Simulation summary

- AlAs(110)/SrZnO₂(100) heterojunction: r2SCAN+rVV10 with HSE06 band edges barrier height for holes going from AlAs to SrZnO₂ 0.600 eV, barrier height for electrons going from SrZnO₂ to AlAs -1.28 eV
- rhombohedral LaAlO₃(101̄4)/KPrO₂(101̄4) heterojunction: r2SCAN+rVV10 with HSE06 band edges (remark: 4f levels left out) barrier height for holes going from LaAlO₃ to KPrO₂ -0.453 eV, barrier height for electrons going from KPrO₂ to LaAlO₃ -0.233 eV
- Lu₂Si₂O₇(010)/CdTe(110) heterojunction: r2SCAN+rVV10 with HSE06 band edges barrier height for holes going from Lu₂Si₂O₇ to CdTe -2.97 eV, barrier height for electrons going from CdTe to Lu₂Si₂O₇ 2.46 eV
- KN₃(100)/NbO₂(100) heterojunction: r2SCAN+rVV10 with HSE06 band edges barrier height for holes going from KN₃ to NbO₂ -1.66 eV, barrier height for electrons going from NbO₂ to KN₃ 2.34 eV
- I-42m Cu2HgSiTe4(103) on Pnnm InS(101): r2SCAN+rVV10 with HSE06 band edges barrier height for holes going from Cu₂HgSiTe₄ to InS 0.80 eV, barrier height for electrons going from InS to Cu₂HgSiTe₄ -0.40 eV
- BeO(101̄0)/LiI(110) heterojunction, coincidence cell 4: r2SCAN+rVV10 with HSE06 band edges barrier height for holes going from BeO to LiI -2.85 eV, barrier height for electrons going from LiI to BeO 1.78 eV
- I41/amd HfSiO4(110) on P41212 TeO2(101): r2SCAN+rVV10 with HSE06 band edges barrier height for holes going from HfSiO₄ to TeO₂ -1.66 eV, barrier height for electrons going from TeO₂ to HfSiO₄ 1.50 eV
- Sr₃P₄(010)/GeSe(100) heterojunction: r2SCAN+rVV10 with HSE06 band edges barrier height for holes going from Sr₃P₄ to GeSe -0.25 eV, barrier height for electrons going from GeSe to Sr₃P₄ -0.08 eV
- P-6m2 InSe(0001) on Pnma Sr2Ge(100): r2SCAN+rVV10 with HSE06 band edges barrier height for holes going from InSe to Sr₂Ge -1.24 eV, barrier height for electrons going from Sr₂Ge to InSe -0.922 eV
- CdTe(110)/InSb(110) heterojunction: r2SCAN+rVV10 with dielectric-dependent hybrid r2SCAN band edges barrier height for holes going from CdTe to InSb -0.91 eV [measured: the interface of InSb with CdTe: valence band offset 0.87 eV (in size, (100) face, room temperature deposit, not ordered, abrupt interface, soft X-ray photoemission)]
- cubic CdS(100)/ZnSnAs₂(100) heterojunction, coincidence cell 2: r2SCAN+rVV10 with dielectric-dependent hybrid r2SCAN band edges (remark: not checked against measurements) barrier height for holes going from CdS to ZnSnAs₂ -1.46 eV, barrier height for electrons going from ZnSnAs₂ to CdS 0.51 eV
- P63mc CdS(10-10) on Pnma SrGd2O4(100): r2SCAN+rVV10 with HSE06 band edges (remark: 4f levels left out) barrier height for holes going from CdS to SrGd₂O₄ -0.43 eV, barrier height for electrons going from SrGd₂O₄ to CdS -3.33 eV
- Fd-3m MgAl2O4(100) on Fm-3m PbS(100): r2SCAN+rVV10 with HSE06 band edges barrier height for holes going from MgAl₂O₄ to PbS -2.65 eV
- I-4 Hg2GeSe4(001) on F-43m GaAs(100): r2SCAN+rVV10 with HSE06 band edges barrier height for holes going from Hg₂GeSe₄ to GaAs -1.49 eV, barrier height for electrons going from GaAs to Hg₂GeSe₄ -1.67 eV
- InSe(0001) [P6̄m2]/SrBr₂(100) heterojunction: r2SCAN+rVV10 with HSE06 band edges barrier height for holes going from InSe to SrBr₂ 1.23 eV, barrier height for electrons going from SrBr₂ to InSe -3.18 eV
- ScF₃(110)/InP(110) heterojunction: r2SCAN+rVV10 with HSE06 band edges barrier height for holes going from ScF₃ to InP -5.54 eV, barrier height for electrons going from InP to ScF₃ 1.87 eV
- Ag₂BaGeS₄(100)/CeO₂(111) heterojunction: r2SCAN+rVV10 with HSE06 band edges barrier height for holes going from Ag₂BaGeS₄ to CeO₂ 2.18 eV, barrier height for electrons going from CeO₂ to Ag₂BaGeS₄ 0.33 eV
- BaCu₄S₃(010)/RbTmO₂(101̄4) heterojunction: r2SCAN+rVV10 with HSE06 band edges (remark: 4f levels left out) barrier height for holes going from BaCu₄S₃ to RbTmO₂ 1.71 eV, barrier height for electrons going from RbTmO₂ to BaCu₄S₃ -2.54 eV
- Pna21 ZnSiN2(100) on P-3m1 HfS2(0001): r2SCAN+rVV10 with HSE06 band edges barrier height for holes going from ZnSiN₂ to HfS₂ -0.31 eV, barrier height for electrons going from HfS₂ to ZnSiN₂ 2.72 eV
- Fm-3m LiF(100) on P4/nmm LaCuOS(001): r2SCAN+rVV10 with HSE06 band edges barrier height for holes going from LiF to LaCuOS -5.34 eV, barrier height for electrons going from LaCuOS to LiF 3.65 eV
- AlF₃(101̄1)/SiO₂(101) [P4₁2₁2] heterojunction, coincidence cell 4: r2SCAN+rVV10 with HSE06 band edges barrier height for holes going from AlF₃ to SiO₂ -2.79 eV, barrier height for electrons going from SiO₂ to AlF₃ 0.399 eV
- MgF₂(100)/hexagonal MoS₂(0001) heterojunction, coincidence cell 2: r2SCAN+rVV10 with HSE06 band edges barrier height for holes going from MgF₂ to MoS₂ -5.44 eV, barrier height for electrons going from MoS₂ to MgF₂ 2.75 eV
- InGaAs₂(112) [zincblende (110)]/CuInSe₂(110) heterojunction, coincidence cell 2: r2SCAN+rVV10 with dielectric-dependent hybrid r2SCAN band edges (remark: not checked against measurements) barrier height for holes going from InGaAs₂ to CuInSe₂ 0.28 eV, barrier height for electrons going from CuInSe₂ to InGaAs₂ 0.10 eV
- MgSc₂S₄(110)/MgS(100) heterojunction: r2SCAN+rVV10 with HSE06 band edges barrier height for holes going from MgSc₂S₄ to MgS -0.0690 eV, barrier height for electrons going from MgS to MgSc₂S₄ -1.30 eV